{"formula": "GdBi11Ge12Te36", "sg": "P321", "xc": "r2SCAN+rVV10", "conventional cell volume [Å³]": 2046, "number of formula units Z": 1, "volume per atom [Å³]": 34.10}
{"formula": "VGe2Sb", "sg": "R3m", "xc": "PBEsol", "cell volume (hexagonal axes, Z = 3) [Å³]": 229.6}
{"formula": "Fe2Co3Ge", "sg": "P-3m1", "xc": "r2SCAN", "conventional cell volume (6 atoms) [Å³]": 69.62}
{"formula": "Rb3Tb2DyO6", "sg": "C2/m", "xc": "r2SCAN", "cell volume [Å³]": 413.0, "number of atoms in the cell": 24, "volume per atom [Å³]": 17.21}
{"formula": "SrAl3Ge2", "sg": "R-3m", "xc": "r2SCAN", "volume of the unit cell (hexagonal axes, Z = 9) [Å³]": 1190}
{"formula": "BeCu2SiTe4", "sg": "I-42m", "xc": "MACE-MPA-0 (machine-learned potential)", "conventional cell volume [Å³]": 412.2, "number of formula units Z": 2, "volume per atom [Å³]": 25.76}
{"formula": "Tl4PbBi3", "sg": "P4/mmm", "xc": "r2SCAN", "volume of the conventional unit cell [Å³]": 251.4, "number of atoms in the cell": 8}
{"formula": "CeGa2", "sg": "P6/mmm", "xc": "PBEsol", "unit cell volume [Å³]": 63.84, "number of atoms in the cell": 3, "volume per atom [Å³]": 21.28}